DFT results

VFe3O6 in R3, rhombohedral
functional: PBEsol
remark: not the ground state
net magnetic moment μ: 1.30 μB per atom